With GGA-PBEsol, we obtain for Tl₂Ga₂S₃Te [#6] a G_Hill of 19.34 GPa, a Hill-averaged Young's modulus of 48.57 GPa, a Poisson's ratio from the Hill-averaged bulk and shear moduli of 0.256, a longitudinal sound velocity vl (polycrystalline) of 2.987 km/s, a speed of sound (shear waves, polycrystal) of 1.710 km/s and a Debye temperature from elastic constants of 195.5 K. Calculations on KFeSe₂ [#15] with r2SCAN+rVV10 (remark: without LO-TO splitting) yield a top zone-centre optical mode of 307 cm-1.